First-principles data

Q: What does r2SCAN give for Pt5Pd2Co [I4/mmm]?
A: The magnitude of the Co spin magnetic moment with spin-orbit coupling is 2.32 μB.

Q: What does r2SCAN give for TaAm2ScO6 [P2_1/c]?
A: The magnitude of the Am spin magnetic moment with spin-orbit coupling is 5.89 μB.